At the r2SCAN+rVV10 level, P21/m Nb2Se3(10-1) on P21 HfZrO4(001) [ferroelectric hafnia (100)] shows a shortest distance across of 2.15 Å and an interface dipole of -0.07 eV. At the r2SCAN+rVV10 level, CaO$_{2}$(001) [I4/mmm] covered by Au(100) [Fm-3m] shows a shortest distance across of 2.72 Å and an interface dipole of 0.918 eV. At the r2SCAN+rVV10 level, BAs(111)A [F-43m] covered by Mo$_{2}$C(101) [Pbcn], coincidence cell 3 shows a shortest distance across of 1.65 Å and an interface dipole of -0.0953 eV. At the r2SCAN+rVV10 level, InNbO$_{4}$(110) [P2/c] covered by TiAlN$_{2}$(001) [P4/mmm] [rock salt (100)] shows a shortest distance across of 1.90 Å and an interface dipole of -2.67 eV. At the r2SCAN+rVV10 level, Si$_{3}$Ge(110) [P-4m2] [diamond structure (100)] covered by Bi$_{2}$O$_{3}$(10-1) [P2$_{1}$/c] shows a shortest distance across of 1.58 Å and an interface dipole of -0.229 eV. At the r2SCAN+rVV10 level, TeO$_{2}$(100) [P4$_{1}$2$_{1}$2] covered by TaAs(001) [I4$_{1}$md] shows a shortest distance across of 1.90 Å. According to r2SCAN+rVV10, AlP(110) [F-43m] covered by SiO$_{2}$(100) [P4$_{1}$2$_{1}$2] has a shortest distance across of 1.74 Å. According to r2SCAN+rVV10, Y$_{2}$Ti$_{2}$O$_{7}$(110) [Fd-3m] covered by Al(110) [Fm-3m] has a shortest distance across of 1.76 Å and an interface dipole of 1.25 eV. According to r2SCAN+rVV10, GaAs(100) [F-43m] covered by MgAl$_{2}$O$_{4}$(100) [Fd-3m], coincidence cell 2 has a shortest distance across of 1.91 Å and an interface dipole of 0.998 eV. At the r2SCAN+rVV10 level, LaBO$_{3}$(100) [Pnma] covered by SiO$_{2}$(10-10) [P3$_{2}$21] shows a shortest distance across of 1.62 Å. At the r2SCAN+rVV10 level, InN(10-10) [P6$_{3}$mc] covered by Y$_{2}$BiO$_{2}$(101) [I4/mmm] shows a shortest distance across of 2.20 Å and an interface dipole of -2.14 eV. At the r2SCAN+rVV10 level, LaAlO$_{3}$(110) [Pm-3m] covered by Mo$_{2}$GaC(0001) [P6$_{3}$/mmc] shows a shortest distance across of 2.03 Å and an interface dipole of 1.57 eV. At the r2SCAN+rVV10 level, Si$_{2}$N$_{2}$O(110) [Cmc2$_{1}$] covered by FePt(101) [P4/mmm] shows a shortest distance across of 1.95 Å and an interface dipole of -0.48 eV. At the r2SCAN+rVV10 level, Fm-3m BaF2(110) on R3c BiAlO3(11-20) shows a shortest distance across of 2.14 Å. At the r2SCAN+rVV10 level, CrSBr(001) [Pmmn] covered by ScS(100) [Fm-3m] shows a shortest distance across of 2.91 Å and an interface dipole of -2.50 eV. At the r2SCAN+rVV10 level, P63/mmc VP(10-10) on P63mc CdS(11-20) shows a shortest distance across of 2.13 Å and an interface dipole of -0.0936 eV.